Crystal; Symmetry; Case; Theory; Remark; Result
θ-Al2O3; -; F on the O site neighboring Ga on the Al site; r2SCAN; -; "lowest energy found relative to the nearest pair (charge +1, 3.14 Å apart) -0.02 eV; lowest energy found relative to the nearest pair (charge +1, 3.21 Å apart) -0.03 eV; lowest energy found relative to the nearest pair (charge +1, 3.4 Å apart) -0.03 eV; lowest energy found relative to the nearest pair (charge +1, 4.14 Å apart) -0.06 eV; lowest energy found relative to the nearest pair (charge +1, 4.28 Å apart) -0.05 eV"
gallium nitride (GaN); -; Ca on the Ga site neighboring a vacancy on the Ga sublattice; r2SCAN; "Ca_Ga–v_Ga(-4) may not be converged; Ca_Ga–v_Ga can rearrange into a lower defect"; lowest energy found relative to the nearest pair (charge -4, 4.5 Å apart) -0.14 eV
C; Fd-3m; Ge on C's site next to O on C's site; r2SCAN; -; "lowest energy found relative to the nearest pair (charge +2, 2.52 Å apart) 1.74 eV; lowest energy found relative to the nearest pair (charge +2, 2.95 Å apart) 1.64 eV; lowest energy found relative to the nearest pair (charge +2, 3.56 Å apart) 1.93 eV"
anatase TiO2; I41/amd; Y on Ti's site next to a vacancy of O; r2SCAN; Y_Ti–v_O(+1) is lower with its parts further apart; "lowest energy found relative to the nearest pair (charge +1, 3.87 Å apart) 0.27 eV; lowest energy found relative to the nearest pair (charge +1, 4.24 Å apart) 0.10 eV; lowest energy found relative to the nearest pair (charge +1, 4.27 Å apart) -0.60 eV"
Ge; -; substitutional In neighboring substitutional S; r2SCAN; -; "lowest energy found relative to the nearest pair (charge +1, 4.01 Å apart) 0.82 eV; lowest energy found relative to the nearest pair (charge +1, 4.71 Å apart) 0.94 eV; lowest energy found relative to the nearest pair (charge +1, 5.68 Å apart) 0.97 eV"
monoclinic ZrO2; P21/c; N on the O site neighboring Sc on the Zr site; r2SCAN; -; "lowest energy found relative to the nearest pair (charge -2, 3.88 Å apart) -0.17 eV; lowest energy found relative to the nearest pair (charge -2, 4.05 Å apart) -0.15 eV; lowest energy found relative to the nearest pair (charge -2, 4.27 Å apart) -0.17 eV; lowest energy found relative to the nearest pair (charge -2, 4.4 Å apart) -0.19 eV; lowest energy found relative to the nearest pair (charge -2, 4.47 Å apart) -0.17 eV; lowest energy found relative to the nearest pair (charge -2, 4.52 Å apart) -0.14 eV"
zinc-blende InP; F-43m; S on P's site next to Se on P's site; r2SCAN; -; lowest energy found relative to the nearest pair (charge +2, 5.91 Å apart) -0.08 eV
zinc-blende GaAs; F-43m; C on As's site next to Mg on Ga's site; r2SCAN; -; lowest energy found relative to the nearest pair (charge -2, 4.7 Å apart) 0.16 eV